## CsLiIrF$_6$ [P312]
DFT-r2SCAN results
formation energy from the elements: -2.38 eV/atom

## CaTa$_2$N$_4$ [Cmcm]
DFT-r2SCAN results
formation energy from the elements: -1.39 eV/atom

## In$_2$Al$_4$P$_5$Sb [P3m1]
DFT-HSE06 results
remark: doubtful: it includes the strain energy of another functional's geometry
formation energy from the elements: -0.48 eV/atom

## YB3O6 [Pbcn]
DFT-HSE06 results
formation energy from the elements: -2.87 eV/atom